Compound, Space group, Theory, Formation energy [eV per atom]
SnHfSr2O6, #14, DFT (r2SCAN), -3.08
Al10Ru2Sr, #63, DFT (r2SCAN), -0.47
Zn2La7Ca, #38, SevenNet-0 (machine-learned potential), -0.10
SrPt2GeAl, I-4m2, MACE-MPA-0 (machine-learned potential), -0.88